KTlGa2Br8 (R-3, no. 148) by r²SCAN+rVV10 -> highest ν_NQR(Ga) 2.37 MHz